Simulation summary

Calculations on V_As in WZ AlAs (in the growth that favours it most) with r2SCAN with HSE06 band edges (remark: further charges may be stable) yield a defect formation energy at mid-gap of 3.28 eV. With r2SCAN with HSE06 band edges, we obtain for Sr_i in SrSi7P10 (P1) (in the growth that favours it most) (remark: further charges may be stable) a defect formation energy at mid-gap of 2.72 eV. Calculations on C on Sb's site in InAl3Sb4 (P-43m) (in the growth that favours it most) with r2SCAN+rVV10 with HSE06 band edges yield a defect formation energy at mid-gap of 1.76 eV. Calculations on Sb_Ge in kesterite ZnAg2GeS4 (I-4) (in the growth that favours it most) with r2SCAN with HSE06 band edges yield a defect formation energy at mid-gap of 0.84 eV. Calculations on Zn on In's site in CuZn3InS5 (P1) (site 1a at 0.5 0.06 0.8, in the growth that favours it most) with r2SCAN with HSE06 band edges yield a defect formation energy at mid-gap of -0.01 eV. Calculations on interstitial Se in Cd2TeSe (P-4m2) (in the growth that favours it most) with r2SCAN+rVV10 with HSE06 band edges yield a defect formation energy at mid-gap of 1.51 eV. With r2SCAN+rVV10 with HSE06 band edges, we obtain for Sr on Ag's site in AgGaSiSe4 (I-4) (in the growth that favours it most) a defect formation energy at mid-gap of 1.83 eV. With r2SCAN with HSE06 band edges, we obtain for Zr_Sc in Sc2YN3 (P-3m1) (in the growth that favours it most) (remark: further charges may be stable; Its formation energy is below zero at every Fermi level, so either the crystal takes up this defect in bulk, or a competing phase that would limit it isn't listed) a defect formation energy at mid-gap of -1.00 eV. With r2SCAN+rVV10 with HSE06 band edges, we obtain for V_S in Cd2HgSeS2 (Cmc21) (in the growth that favours it most) (remark: further charges may be stable) a defect formation energy at mid-gap of 1.45 eV. Calculations on C_O in ScO2 (C2/m) (site 4i at 0.4 0 0.55, in equilibrium with the phases into which the crystal would decompose) with r2SCAN with HSE06 band edges yield a defect formation energy at mid-gap of 7.15 eV. With r2SCAN with HSE06 band edges, we obtain for Li on Cd's site in Cu2CdSiSe4 (Pmn21) (in the growth that favours it most) a defect formation energy at mid-gap of 0.00 eV. With r2SCAN with HSE06 band edges, we obtain for As_Ge in α-Ge3N4 (site 6c at 0.08 0.51 0, in equilibrium with the phases into which the crystal would decompose) (remark: further charges may be stable) a defect formation energy at mid-gap of 1.77 eV. Calculations on Te_i in InBiTe2 (R3m) (in the growth that favours it most) with r2SCAN+rVV10 with HSE06 band edges (remark: further charges may be stable; The perfect crystal gains by a distortion that a defect or a carrier set off in another calculation, so it is probably unstable at 0 K, and these numbers are for the undistorted form) yield a defect formation energy at mid-gap of 0.61 eV. With r2SCAN+rVV10 with HSE06 band edges, we obtain for Li_Zn in ZnHg2Te3 (Cc) (in the growth that favours it most) a defect formation energy at mid-gap of 0.28 eV. Calculations on F_S in low-temperature Ag7PS6 argyrodite (site 12b at 0.11 0.62 0.12, in the growth that favours it most) with r2SCAN with HSE06 band edges yield a defect formation energy at mid-gap of 0.81 eV. Calculations on Li_Mg in ordered Mg0.125Cd0.875O (P3m1) (in the growth that favours it most) with r2SCAN with HSE06 band edges yield a defect formation energy at mid-gap of 1.41 eV.